Simulation summary

compound; space group; system; method; lowest zone-center optical phonon frequency (negative if imaginary) [cm-1]
Mg2C3 (magnesium sesquicarbide); C2/m; -; r²SCAN; 232.3
RbFeF6; R-3m; -; vdW-DF2; 64.68
GaAlBP3; Imm2; in the GaAlBAs3 lattice; MACE-MPA-0 (machine-learned potential); 107.0
CuSc2O; R3m; +3% biaxial strain in the (0001) plane, other dimensions held; SevenNet-0 (machine-learned potential); 120.7
SrCdZn; P4/nmm; -; r²SCAN; 69.80
ordered CdS0.25Se0.75; Pm; +1.6% (001) biaxial strain, out-of-plane dimension fixed; r²SCAN; 37.68
Nb2Mn3Sn; R-3m; in the Nb2Mn3Ge lattice; r²SCAN; 75.43
BeZrIrAl; F-43m; -; MACE-MPA-0 (machine-learned potential); 132.0